Task: estimate the r2SCAN result for La₂HfO₅ in #62.
Answer: elastic stiffness constant C11 171 GPa, elastic stiffness constant C12 82.7 GPa, elastic stiffness constant C13 89.4 GPa, elastic stiffness constant C22 223 GPa, elastic stiffness constant C23 97.9 GPa and elastic stiffness constant C33 180 GPa

Q: What does r2SCAN+rVV10 shifted to the HSE06 gap give for Cs₃Sm₂TbSe₆ in #12?
A: The static index of refraction (electronic only) is 2.29, the ε_inf is 5.24, the real part of the complex refractive index at 589 nm is 2.44, the Δn(λ → ∞) is 0.082, the birefringence at 589 nm is 0.117 and the νd is 10.

Task: estimate the r2SCAN result for CaAg₃Ga₂ in #191.
Answer: Ca-site Vzz 0.67 ×10²¹ V/m², asymmetry parameter of the electric field gradient at Ca 0.00, modulus of the calcium nuclear quadrupole coupling e²Qq/h 0.664 MHz, highest ν_NQR(Ca) 0.142 MHz, Ag-site Vzz 3.85 ×10²¹ V/m² and asymmetry parameter of the electric field gradient at Ag 0.54

Task: estimate the DD-RSH-CAM result for substitutional lithium on the magnesium site in Mg₂OSe in #59 (site 2a at 0.25 0.25 0.17).
Answer: acceptor ionization energy (0/-) 0.05 eV and E_CBM - E(0/-) 4.23 eV

Q: What does v2-sregTM give for HfVCSi in #31?
A: The average DOS within approximately ±0.2 eV of the Fermi level is 0.607 states/eV per atom.

Q: What does LDA give for a neutral aluminum vacancy defect (site 1 of 2) in defect chalcopyrite CdAl₂S₄ (35-atom cell)?
A: The net μ_spin per cell is 1 μB and the maximum site-projected spin moment is 0.206 μB.

Q: What does r2SCAN give for CaPd₄Bi in #216?
A: The density ρ is 10 g cm⁻³.

Task: estimate the r2SCAN+rVV10 result for the Nb₃Mo₇ (310) surface in #12.
Answer: WF 4.33 eV

Q: What does r2SCAN give for AgAlF₅ in #71?
A: The density ρ is 4.24 g cm⁻³.

Q: What does r2SCAN give for Sc₃Mg₃PtAu₂ in #189?
A: The DOS at EF is 0.77 per eV per atom.

Q: What does HSE06 give for CaSiO₃ in #15?
A: The calculated energy band gap is 6.59 eV.

Task: estimate the r2SCAN result for Ca₅Ag₂Sn₄ in #55.
Answer: density ρ 4.97 g cm⁻³, energy relative to competing phases 56 meV per atom, crystal binding energy relative to isolated atoms 3.25 eV/atom and density of states at the Fermi level 0.30 per eV per atom

Task: estimate the r2SCAN+rVV10 result for LaP in #194.
Answer: n(La 5d) per atom summed over filled states 1.9, n(La 4f) per atom summed over filled states 0.2, centre of gravity of the occupied La 4f states with respect to the Fermi energy -1.49 eV, n(P 3p) per atom summed over filled states 3.9 and centre of gravity of the occupied P 3p states with respect to the Fermi energy -1.92 eV

Q: What does r2SCAN give for Mn₂Co₂GaGe in #26?
A: The enthalpy of formation is -0.19 eV/atom.

Q: What does PET-OMat-S (machine-learned potential) give for MgHfBi in P4/nmm?
A: The lowest Γ-point phonon frequency excluding acoustic modes (imaginary reported as negative) is 50.95 cm-1.

Q: What does rVV10 give for a neutral platinum vacancy defect (site 2 of 4) in VPt₄SSe₉ in #156 (45-atom cell, from the pure elements)?
A: The formation energy is 2.95 eV.